DFT results

HSE06 gives MnO2 (I4/m) a conventional cell volume (Z = 8) of 265.9 Å³ and a volume per atom of 11.08 Å³.
r²SCAN predicts that tetragonal pentatantalum trisilicide has a cell volume of 505.0 Å³ and a number of formula units Z of 4.
HSE06 gives CrN (I4/mmm) a volume of the conventional unit cell of 35.71 Å³ and a number of atoms in the cell of 4.
r²SCAN predicts that tetragonal ZnPt₆Ni₂ (P4₂/mnm, tetragonal) has a cell volume (Z = 2) of 254.0 Å³ and a volume per atom of 14.11 Å³.
PBEsol predicts that tetragonal AlCd₈ (I4/mmm, tetragonal) has a unit cell volume of 370.2 Å³, a number of formula units Z of 2 and a volume per atom of 20.57 Å³.
vdW-DF3-opt2 gives tetragonal SrTe₃ (P-42₁m, tetragonal) a conventional cell volume of 256.3 Å³ and a number of formula units Z of 2.
bond-order (force field) predicts that cubic cadmium telluride has a unit cell volume of 272.7 Å³ and a number of atoms in the cell of 8.
PET-OMAD-S (machine-learned potential) gives orthorhombic TiWO₄ (Pmn2₁, orthorhombic) a cell volume (Z = 2) of 128.6 Å³ and a volume per atom of 10.71 Å³.
optB88-vdW gives monoclinic Sn₅Ge₃ (Cm, monoclinic) a cell volume V (16 atoms) of 517.8 Å³.
r²SCAN predicts that Ba3Sr2Pt2 (C2/m) has a unit-cell volume of 548.7 Å³ and a number of atoms in the cell of 14.
MACE-MPA-0 (machine-learned potential) gives NaCuO (I4/mmm) a unit cell volume of 378.2 Å³, a number of formula units Z of 8 and a volume per atom of 15.76 Å³.
r²SCAN gives Sr2HfSnO6 (I4/m) a cell volume of 269.0 Å³, a number of atoms in the cell of 20 and a volume per atom of 13.45 Å³.
r2SCAN+rVV10 gives hexagonal Nb₃AsS₃ (P6₃/m, hexagonal) a unit cell volume of 280.8 Å³ and a number of formula units Z of 2.
rVV10 gives triclinic C₁₄H₂₀MnN₂O₁₀ (P-1, triclinic) a cell volume V of 422.2 Å³ and a number of atoms in the cell of 47.
r²SCAN gives cubic SnIrMg₂ (F-43m, cubic) a cell volume V (Z = 4) of 277.1 Å³.
HSE06 gives rhombohedral IrCoSi₄ (R-3m, rhombohedral) a cell volume (hexagonal axes) of 246.6 Å³ and a number of formula units Z of 3.